Simulation summary

Cd2SeTe (P-4m2) by DFT-PBE -> unit cell volume (4 atoms) 131.6 Å³
Al3InO6 (R-3) by DFT-PBE -> unit cell volume (hexagonal axes) 589.0 Å³, number of formula units Z 6
CoFe2Ni (Pmmm) by EAM (force field) -> unit cell volume (4 atoms) 45.48 Å³, volume per atom 11.37 Å³
Sr2HfZrO6 (I4/m) by DFT (LDA) -> unit cell volume 265.1 Å³, number of formula units Z 2
Cd2MgO6Zn3 (P31m) by r²SCAN+D4 -> unit cell volume (12 atoms) 156.6 Å³, volume per atom 13.05 Å³
Sr2VMoO6 (I4/mmm) by r²SCAN+U -> unit cell volume 489.2 Å³, number of formula units Z 4
AgTi5 (P-6m2) by WC -> unit cell volume 100.1 Å³, number of atoms in the cell 6, volume per atom 16.69 Å³
NNbZr2 (P63/mmc) by HSEsol -> unit cell volume (8 atoms) 131.0 Å³
AgAlS4Sn (I-4) by r²SCAN+rVV10 -> unit cell volume 330.0 Å³, number of atoms in the cell 14
Fe5Pt6Pd (Cmmm) by PET-OMat-S (machine-learned potential) -> unit cell volume 342.5 Å³, number of formula units Z 2
chalcopyrite zinc silicon arsenide by PET-MAD-S 1.6+D3(BJ) (machine-learned potential) -> unit cell volume (Z = 4) 338.3 Å³, volume per atom 21.14 Å³
AlPSi (Cm) by DFT (r2SCAN) -> unit cell volume 246.4 Å³, number of formula units Z 4
PdSiZr (F-43m) by PET-OMAD-S (machine-learned potential) -> unit cell volume 219.4 Å³, number of atoms in the cell 12, volume per atom 18.28 Å³
BiLaS5Sn (P2/m) by r²SCAN+rVV10 -> unit cell volume (Z = 10) 1825 Å³
CdGe2Br6 (C2/m) by r²SCAN+rVV10 -> unit cell volume (Z = 2) 524.5 Å³, volume per atom 29.14 Å³
SrTiO3 (Imma) by SevenNet-l3i5 (machine-learned potential) -> unit cell volume (Z = 4) 245.0 Å³